DFT results

compound; space group; system; theory; calculated VBM–CBM gap [eV]; measured
NbPt3; Pmmn; -; MS-PBEl; 0.0; -
hcp Cd; P6₃/mmc; under uniaxial strain of -2.25% in the [112̄0] direction, other dimensions fixed; HSE06; 0.0; unstrained Cd (P63/mmc): band gap 0 eV (a metal, no gap)
In2SeS; P-6m2; +2% biaxial strain in the (0001) plane; r2SCAN+D3(BJ); 0.6; -
Li₂CoGaF₈; Cmmm; -; r2SCAN+U; 2.7; -
TiSn₂O₆; P3̄1m; -; DD-RSH-CAM; 5.2; -
As₂S₅; Fdd2; -; G0W0 with spin-orbit coupling; 3.5; As2S5 (amorphous): optical gap 2.2 eV (optical absorption edge)
SrAl₄S₇; C2/c; -1% [010] uniaxial strain; r2SCAN; 3.4; -
Ba2As; Fm-3m; (110) surface, 16.4 Å film; HSE06; 0.0; -
Ag₂Te; P2₁2₁2₁; -; HSE06; 0.5; Ag2Te (P21/c): band gap 0.06 eV
Pt8In; I4/mmm; -; mBEEF; 0.0; -
K₄NiPdS₄; C2/m; -; optB88-vdW; 0.6; -
CoNiRhSe₄; Cm; -; HSE06; 0.0; -